First-principles data

[GGA-PBEsol] Na2AcYSe4 [P2/m]: conventional cell volume = 218.8 Å³, number of atoms in the cell = 8